Computed values

PBEsol predicts that rock-salt PbTe (Fm-3m) (+0.5% biaxial strain in the (001) plane) has an E(ε) − E(0) of 0.648 meV atom⁻¹ and an average in-plane stress (tensile positive) of 0.628 GPa.